- tetragonal antiperovskite Cr3AsN, neutral vacant Cr site (VCr), Wyckoff position 8h (0.17, 0.67, 0), in the Cr-rich limit: r²SCAN E_form 0.51 eV
- Sr3Pd3Si (space group P-1), neutral vacant Pd site (VPd) (next to 3 Si), supercell size: 28 atoms, reference: pure elements: r²SCAN+D3(BJ)-ATM+SOC (remark: doubtful: it includes the strain energy of another functional's geometry) E_form 2.09 eV
- Ga6Al2N5P3 (space group Pm), neutral Ga vacancy (site 4 of 6), 32-atom cell, from the pure elements: r²SCAN+rVV10 (remark: doubtful) E_form 3.25 eV
- CaAgF3 (space group R3c), neutral Ag antisite on the Ca site (AgCa), supercell size: 30 atoms, reference: pure elements: PBEsol E_form 8.57 eV
- RbScCr2O8 (space group C2/m), neutral H interstitial, 48-atom cell, from the pure elements: r²SCAN (remark: doubtful) E_form -0.25 eV
- ScPd5Sb (space group P4/mmm), neutral vacant Pd site (VPd) (12-fold site), supercell size: 28 atoms, reference: pure elements: AM05 (remark: doubtful: it includes the strain energy of another functional's geometry) E_form 2.36 eV
- Pt2CuAl2 (space group P4/mbm), neutral vacant Cu site (VCu), supercell size: 30 atoms, reference: pure elements: vdW-DF-cx (remark: doubtful: it includes the strain energy of another functional's geometry) E_form 0.71 eV
- Rh2PtIn (space group P4/mmm), neutral vacant Pt site (VPt), supercell size: 32 atoms, reference: pure elements: LDA (remark: doubtful: it includes the strain energy of another functional's geometry) E_form 2.17 eV
- LaZnSi (space group P63/mmc), neutral vacant La site (VLa) (site 2 of 2), supercell size: 36 atoms, reference: pure elements: vdW-DF-cx (remark: doubtful: it includes the strain energy of another functional's geometry) E_form 4.57 eV
- VMoMnFeAl (space group R3m), neutral vacant Mn site (Va(Mn)), supercell size: 35 atoms, reference: pure elements: HSE06 (remark: doubtful: it includes the strain energy of another functional's geometry) E_form 0.75 eV
- BeHg6Te7 (space group R3), neutral Te vacancy (site 3 of 3), 28-atom cell, from the pure elements: r²SCAN+SOC (remark: doubtful: it includes the strain energy of another functional's geometry) E_form 1.50 eV
- Pr3WO6(BO3) (space group P63), neutral W vacancy, W-rich: r²SCAN E_form 14.18 eV
- LaY4Al5 (space group P4/mmm), neutral vacant Y site (VY) (site 1 of 2), supercell size: 40 atoms, reference: pure elements: MACE-MPA-0 (machine-learned potential) E_form 1.89 eV
- Heusler Co2HfSn (space group Fm-3m), neutral vacant Hf site (VHf), Hf-rich: r²SCAN (remark: ends as Co on Hf's site beside a vacancy of Co) E_form 3.38 eV
- SnGe3O8 (space group P2/m), neutral vacant O site (VO) (site 3 of 4), supercell size: 48 atoms, reference: pure elements: PBEsol E_form 4.67 eV
- Ti2Cl3I3 (space group Amm2), neutral Cl antisite on the I site (ClI) (site 1 of 2), supercell size: 32 atoms, reference: pure elements: SevenNet-0 (machine-learned potential) (remark: doubtful: it includes the strain energy of another functional's geometry) E_form -1.11 eV